Cr-Pd-Bi compound CrPd5Bi in P4/mmm, No. 123
functional: r²SCAN
E_hull: 27 meV atom⁻¹
cohesive energy (E_coh): 3.93 eV/atom
density of states at the Fermi level: 0.73 per eV per atom
unrenormalized Sommerfeld coefficient γ0: 12.04 mJ/(mol K²)
mass per unit volume: 10.92 g/cm3
heat of formation with spin-orbit effects included: -0.156 eV/atom

Ca-Pd-In compound Ca2Pd3In5 in Cmc21, No. 36
functional: r²SCAN
E_hull: 37 meV atom⁻¹
cohesive energy (E_coh): 3.50 eV/atom
density of states at the Fermi level: 0.46 per eV per atom
unrenormalized Sommerfeld coefficient γ0: 10.8 mJ/(mol K²)
mass per unit volume: 7.34 g/cm3

Mg-In compound Mg4In5 in I4/mmm, No. 139
functional: r²SCAN
E_hull: 44 meV atom⁻¹
cohesive energy (E_coh): 2.18 eV/atom
density of states at the Fermi level: 0.33 per eV per atom
unrenormalized Sommerfeld coefficient γ0: 6.93 mJ/(mol K²)
mass per unit volume: 5.27 g/cm3

europium aluminum germanide (Eu3Al2Ge4) in C2/m, No. 12
functional: r²SCAN
E_hull: 5 meV atom⁻¹
cohesive energy (E_coh): 3.89 eV/atom
density of states at the Fermi level: 0.27 per eV per atom
unrenormalized Sommerfeld coefficient γ0: 5.67 mJ/(mol K²)
mass per unit volume: 6.45 g/cm3